DFT results

* BaSe$_{2}$O$_{6}$ (R3): optPBE-vdW cell volume (hexagonal axes, 27 atoms) 646.2 Å³, volume per atom 23.93 Å³
* ScAlZrSe$_{5}$ (Pmn2$_{1}$): r2SCAN+rVV10 cell volume 846.7 Å³, number of atoms in the cell 32
* rocksalt yttrium monosulfide: AM05 cell volume (8 atoms) 162.8 Å³
* PbGe$_{7}$ (Pmm2): DFT (r2SCAN) cell volume (8 atoms) 199.0 Å³
* La2Mo2Te5 (C2/m): r2SCAN+rVV10 cell volume 1614 Å³, number of atoms in the cell 54
* Cu2Si (I41/amd): DFT (r2SCAN) cell volume 285.6 Å³, number of formula units Z 8
* Nb5W4Mo (P4/mmm): DFT (r2SCAN) cell volume (10 atoms) 167.9 Å³
* sodium octahydrotriborate (Pmn2$_{1}$): r2SCAN+rVV10 cell volume 192.2 Å³, number of atoms in the cell 24
* In$_{3}$PTe$_{2}$ (I4/mmm): MACE-MPA-0 (machine-learned potential) (remark: doubtful: it relaxed to a cell whose proportions differ from the given one's by over 8%) cell volume 337.9 Å³, number of atoms in the cell 12
* LiTi2CO2 (P-3m1): DFT (r2SCAN) cell volume 56.52 Å³, number of formula units Z 1
* Sr2RhO4 (I4/mmm): SevenNet-l3i5 (machine-learned potential) cell volume (14 atoms) 198.6 Å³, volume per atom 14.18 Å³
* LiSbSe2 (I41/amd): r2SCAN+rVV10 cell volume 363.2 Å³, number of formula units Z 4
* Cu4AlGa3Te8 (C2): SevenNet-0 (machine-learned potential) cell volume 897.7 Å³, number of formula units Z 2
* Li$_{3}$AsSe$_{4}$ (I$\bar{4}$2m): r2SCANh cell volume (16 atoms) 381.0 Å³, volume per atom 23.81 Å³
* PbMg$_{2}$Cl$_{6}$ (P$\bar{3}$1m): HSEsol cell volume (9 atoms) 221.4 Å³
* Ca$_{8}$AgAu$_{3}$ (P422): PET-MAD-S 1.6 (machine-learned potential) cell volume 357.6 Å³, number of atoms in the cell 12, volume per atom 29.80 Å³
* CaTh3P3 (Pm-3m): DFT (r2SCAN) cell volume 192.2 Å³, number of atoms in the cell 7, volume per atom 27.45 Å³
* silicon dioxide (Pnma): PET-OMat-S (machine-learned potential) cell volume 144.6 Å³, number of formula units Z 4
* Zr$_{3}$NbZn$_{2}$ (P4/mmm): hybrid DFT (HSE06) cell volume 115.5 Å³, number of atoms in the cell 6
* lithium calcium phosphate (P31c): DFT (PBEsol) cell volume 488.0 Å³, number of formula units Z 6
* ordered Cd$_{0.5}$Zn$_{0.5}$Se (R3m): DFT (PBEsol) cell volume (hexagonal axes, 24 atoms) 603.7 Å³
* WPd$_{4}$Au (Pmmm): EAM (force field) cell volume (Z = 1) 94.54 Å³
* CuGePSe (R3m): DFT (r2SCAN) cell volume (hexagonal axes) 244.1 Å³, number of atoms in the cell 12
* YRhIn$_{2}$ (Cmcm): DFT (r2SCAN) cell volume (Z = 4) 346.2 Å³
* Pb$_{3}$Sn$_{3}$Te$_{2}$Se$_{4}$ (Cm): DFT (PBEsol) cell volume 1395 Å³, number of atoms in the cell 48
* TaNbN$_{2}$ (P$\bar{6}$2m): PET-MAD-S 1.6 (machine-learned potential) cell volume 129.8 Å³, number of formula units Z 3
* germania (I4$_{1}$/amd): DFT (PBEsol) cell volume (Z = 4) 126.2 Å³
* BaHg$_{2}$Bi (Fm$\bar{3}$m): r2SCAN+rVV10 cell volume (Z = 4) 487.5 Å³
* hafnium oxysulfide (P2$_{1}$3): MACE-MPA-0+D3(BJ) (machine-learned potential) cell volume 179.1 Å³, number of formula units Z 4
* RhBiS (P213): DFT (r2SCAN) (remark: doubtful: two programs disagree under PBEsol) cell volume 236.6 Å³, number of atoms in the cell 12
* LiMgPdSn-type MnFeCoSi: vdW-DF-cx cell volume (16 atoms) 170.9 Å³, volume per atom 10.68 Å³
* K$_{4}$AgGaS$_{4}$ (I222): DFT (r2SCAN) cell volume 550.8 Å³, number of atoms in the cell 20